Simulation summary

* Ni2Be2Si [No. 139]: r2SCAN volume 9.5 Å³/atom
* Ba2AgOsO6 [No. 87]: r2SCAN volume 14.9 Å³/atom